First-principles data

Calculations on Be2Si2As3P (C2) with PBEsol, with HSE06's band energies yield an ambipolar mobility of 605 cm² V⁻¹ s⁻¹.